DFT results

In2NAs [P3m1], +3% biaxial strain in the (10-10) plane, other dimensions held / r²SCAN (remark: doubtful) / electron-phonon coupling strength λ: 0.261 / electron mean free path (EMFP) at room temperature: 10.76 nm
Ag6InSn [Fm-3m] / r²SCAN / electron-phonon coupling strength λ: 0.399 / electron mean free path (EMFP) at room temperature: 12.76 nm
Cu2Ag [Fd-3m] / r²SCAN (remark: doubtful: two programs disagree under PBEsol) / electron-phonon coupling strength λ: 0.180
WZr3 [Immm], lattice fixed to that of Ta3W / GGA-PBEsol / electron-phonon coupling strength λ: 1.268 / electron mean free path (EMFP) at room temperature: 2.183 nm